Q: What does r2SCAN meta-GGA give for BiReO₄(OH)₂ [P1]?
A: The electron mass (at 14° from [011]) is 0.73 m_e, the electron mass (at 21° from [01−1]) is 3.9 m_e and the electron mass (at 21° from a) is 4.6 m_e.

Q: What does r2SCAN+U give for sodium lithium neptunium iodide (Na₂LiNpI₆) [R3]?
A: The sizes of spin moments (with spin-orbit coupling, Np) is 3.74 μB and the net spin moment (with spin-orbit coupling) is 3.89 μB per formula unit.

Q: What does vdW-DF-cx give for spinel cadmium selenochromite [Fd3̄m]?
A: The spin moment of Cr is 2.85 μB.

Q: What does r2SCAN meta-GGA give for intermetallic Sc₂RhIrIn₄ [Amm2]?
A: The absorption of a small sphere in water (400 to 700 nm) is 12 μm²/μm³ and the absorption of a small sphere in water (700 to 1350 nm) is 5.8 μm²/μm³.

Task: estimate the r2SCAN+rVV10 result for Cs₅HI₄ [I4].
Answer: field gradient Vzz (H) -0.012 ×10²¹ V/m², field gradient's asymmetry (H) 0.00, quadrupole coupling size (H) 0.0008 MHz, highest NQR line (H) 0.0006 MHz, field gradient Vzz (I) -2.04 ×10²¹ V/m² and field gradient's asymmetry (I) 0.73

Q: What does r2SCAN meta-GGA give for silver niobium oxide (AgNb₁₃O₃₃) [C2]?
A: The electrons per atom (filled shells, Ag 4d) is 9.9, the band centre from the valence band top (filled shells, Ag 4d) is -1.52 eV, the electrons per atom (filled shells, Nb 4d) is 2.5, the band centre from the valence band top (filled shells, Nb 4d) is -4.13 eV, the electrons per atom (filled shells, O 2p) is 4.8 and the band centre from the valence band top (filled shells, O 2p) is -2.87 eV.

Q: What does G0W0 with spin-orbit coupling give for lead cadmium sulfide (Pb₂CdS₃) [P3̄m1]?
A: The calculated band gap is 1.12 eV.

Task: estimate the r2SCAN+rVV10 result for C₁₄H₁₂O₄S₈ [P1̄].
Answer: calculated least direct gap 2.01 eV

Task: estimate the r2SCAN meta-GGA result for the (0001) surface of KPt2S3 [R-3m] (ending in K over 3 S).
Answer: surface energy 0.18 J/m²

Task: estimate the AM05 result for intermetallic W₈NbMo [P1̄] (remark: doubtful).
Answer: density of states within about 0.2 eV of the Fermi level 0.463 states/eV per atom

Q: What does r2SCAN+rVV10 give for CsSbCl₄ [C2/m]?
A: The electron density of states mass is 3.6 m_e, the effective density of conduction states at 300 K is 1.7e+20 per cm³, the distance to the next conduction band is 0.00 eV, the hole mass is 2.5 m_e, the hole density of states mass is 7.3 m_e and the effective density of valence states at 300 K is 4.9e+20 per cm³.

Q: What does DFT (PBEsol) give for magnesium yttrium oxide (MgY₃O) [Pm3̄m]?
A: The lowest optical phonon at the zone centre (negative if imaginary) is 127.6 cm⁻¹.

Task: estimate the HSE06 hybrid DFT result for Sc₇SiS₅ [Cmcm].
Answer: calculated band gap 0.00 eV

Task: estimate the r2SCAN+U result for PuS₂O₉ [P1̄].
Answer: net moment 0.00 μB per atom

Q: What does r2SCAN+rVV10 give for Sr₃As₂ (tristrontium diarsenide) [P3̄m1]?
A: The mean on site force constant (Sr) is 67 N/m and the mean on site force constant (As) is 76 N/m.

Q: What does r2SCAN meta-GGA give for intermetallic FeCoAl₂ [I4/mmm]?
A: The states at the Fermi level is 0.22 per eV per atom.

Q: What does r2SCAN+U give for calcium iron titanium oxide (Ca₃Fe₂TiO₈) [P2₁]?
A: The shear modulus is 69.5 GPa, the Young's modulus is 181 GPa, the Poisson ratio is 0.30, the density is 4.02 g/cm³, the hydrostatic bulk modulus is 152 GPa and the universal anisotropy index is 0.07.

Task: estimate the r2SCAN+rVV10 result for strontium indium nitride (Sr₄InN) [Cmcm].
Answer: nearest neighbours (Sr–N) 2.46 Å and nearest neighbours (Sr–In) 3.57 Å

Task: estimate the r2SCAN+U result for strontium cerium tantalum oxide (Sr₂CeTaO₆) [P2₁/c].
Answer: site moments (Ce) 0.93 μB

Q: What does DFT (PBEsol) give for potassium silver vanadium sulfide (K₂AgVS₄) [Fddd]?
A: The energy of formation is -0.95 eV per atom.

Task: estimate the r2SCAN meta-GGA result for Y2Ru2In [P4/mbm].
Answer: electrons per atom (filled shells, Y 4d) 1.9, band centre from the Fermi level (filled shells, Y 4d) -2.24 eV, electrons per atom (filled shells, Ru 4d) 7.5, band centre from the Fermi level (filled shells, Ru 4d) -2.01 eV, electrons per atom (filled shells, In 5s) 1.1 and band centre from the Fermi level (filled shells, In 5s) -6.28 eV

Task: estimate the r2SCAN meta-GGA result for copper platinum fluoride (CuPtF₆) [P1̄].
Answer: bulk modulus 45 GPa

Q: What does r2SCAN+U give for calcium molybdenum fluoride (CaMoF₅) [C2/c]?
A: The bulk over shear modulus is 2.75, the longitudinal sound speed is 5.65 km/s, the transverse sound speed is 2.80 km/s, the mean sound speed is 3.14 km/s, the Debye temperature is 372 K and the minimum lattice thermal conductivity is 0.99 W/(m K).

Task: estimate the r2SCAN + SOC result for n-type carriers in MoSeS (molybdenum sulfoselenide) [P3̄m1] (remark: The undoped crystal's own electrons and holes change the coefficient by 10 μV/K or more up to 10¹⁹ per cm³ at 900 K, and the second set's often at heavier doping and lower temperature too. Those values hang on the gap, and on giving electrons and holes the same relaxation time. r2SCAN usually makes a gap too narrow. HSE06 gives these bands a gap of 1.29 eV).
Answer: Seebeck coefficient at 900 K (doping 1e+18 per cm³) -305 μV/K, Seebeck coefficient at 900 K (doping 1e+19 per cm³) -563 μV/K, Seebeck coefficient at 900 K (doping 1e+20 per cm³) -389 μV/K and Seebeck coefficient at 900 K (doping 1e+21 per cm³) -195 μV/K